Simulation summary

formula; symmetry; functional; remark; result
Cr1 La1 O1 S2; Pnma; r²SCAN; -; total magnetic moment 3.0 μB per formula unit
Al1 V1 Zn2; P4/mmm; revTPSS; -; total magnetic moment 0.00 μB/formula unit
Ca5 Rb2 Sr2; Cmcm; r2SCAN+rVV10; -; magnetic moment 0.43 μB per formula unit
Mg1 O4 Ti2; Cmcm; GGA-PBEsol; -; net magnetic moment 0.00 μB/formula unit
Ni3 Pt1; I4/mmm; GGA-PBE; -; net moment 2.45 μB/formula unit
Cr2P; Pnma; rev-vdW-DF2; other calculations of this phase find no net moment; M_tot 0.96 μB per formula unit
As1 Fe1 Mn1; P-62m; r²SCAN; -; magnetic moment 0.00 μB/formula unit
As1 F6 Mo1; R-3; r²SCAN; another spin order may be lower; net magnetic moment 3.00 μB per formula unit